Simulation summary

Crystal, Symmetry, Method, Result
Cu₂AuBa₂, "R3̄m, rhombohedral", r2SCAN+SOC, cell volume (hexagonal axes) 492.2 Å³; number of formula units Z 3
Nb₃TaO₈F₄, "Pmm2, orthorhombic", SevenNet-0 (machine-learned potential), volume of the conventional unit cell 253.7 Å³; number of atoms in the cell 16
Nb₂LiNaO₆, "R3, rhombohedral", LDA, "unit cell volume (hexagonal axes, 30 atoms) 343.8 Å³; volume per atom 11.46 Å³"
GaSc₄N₅, "I4/m, tetragonal", MACE-MPA-0 (machine-learned potential), unit cell volume 222.4 Å³; number of formula units Z 2
ZnCdTe₂, "P3m1, trigonal", PET-OMat-S+D3(BJ) (machine-learned potential), conventional cell volume 251.1 Å³; number of atoms in the cell 8
AlYAs₂, "P3m1, trigonal", r2SCAN+rVV10, unit cell volume (4 atoms) 97.16 Å³
TiBe₂Ba₂O₆, "R3̄m, rhombohedral", r2SCAN, volume of the unit cell (hexagonal axes) 412.5 Å³; number of formula units Z 3; volume per atom 12.50 Å³
HgCdS₂, "P4̄m2, tetragonal", Stillinger-Weber (force field), conventional cell volume 99.93 Å³; number of formula units Z 1
Cu₂Ge₂Te₃, "P1, triclinic", r2SCAN+rVV10, unit cell volume 1449 Å³; number of atoms in the cell 56
cubic perovskite PbCsF₃, -, r2SCAN+D3(BJ), unit cell volume 111.7 Å³; number of atoms in the cell 5
NbLi₃O₃, "R3̄, rhombohedral", r2SCAN, "unit cell volume (hexagonal axes, 126 atoms) 1184 Å³"
rock-salt EuSe, Fm-3m, r2SCAN+rVV10, unit cell volume (Z = 4) 224.6 Å³
InAcOS₂, "P4/nmm, tetragonal", HSE06, cell volume V (Z = 2) 222.7 Å³; volume per atom 22.27 Å³
Sc₃Zn₅MgAs₆, "R3, rhombohedral", PBEsol, "volume of the conventional unit cell (hexagonal axes, 45 atoms) 844.2 Å³"
Mg2FeRuP2, Ibam, r2SCAN, volume of the conventional unit cell (Z = 4) 356.9 Å³
Al₂Cs₂S₃I₂, "P4̄3m, cubic", PBE, volume of the conventional unit cell (18 atoms) 811.6 Å³
LaRu2Ga5, Immm, r2SCAN, cell volume 292.5 Å³; number of atoms in the cell 16; volume per atom 18.28 Å³
Cd₄Se₃Te, "P3m1, trigonal", r2SCAN, unit-cell volume (8 atoms) 243.2 Å³
Ag₂KPCl₆, "R3, rhombohedral", PET-MAD-S 1.6 (machine-learned potential), unit cell volume (hexagonal axes) 839.9 Å³; number of atoms in the cell 30
BaSrAs, "I4/mmm, tetragonal", r2SCAN, cell volume 416.1 Å³; number of atoms in the cell 12
PbBaO₃, "Imma, orthorhombic", HSEsol, unit cell volume 302.2 Å³; number of atoms in the cell 20; volume per atom 15.11 Å³
Al₃N₂As, "Imm2, orthorhombic", PBE+D4, volume of the unit cell 159.3 Å³; number of atoms in the cell 12
Mn₅Ca₂Ge₃, "I4/mmm, tetragonal", r2SCAN, volume of the unit cell 361.4 Å³; number of atoms in the cell 20
In2Al2NP3, Amm2, PET-OMAD-S (machine-learned potential), unit cell volume (16 atoms) 318.3 Å³